[PBEsol] intermetallic ThHg in P4/mmm: logarithmically averaged phonon energy ħω_log = 8.3 meV, London magnetic penetration depth of the defect-free crystal = 41 nm, coherence length ξ of the defect-free superconductor = 1604 nm, λ_ep⟨(ħω)²⟩ = 40 meV²
[PBEsol] Tc2Al in I4/mmm: logarithmically averaged phonon energy ħω_log = 22.7 meV, λ_ep⟨(ħω)²⟩ = 233 meV²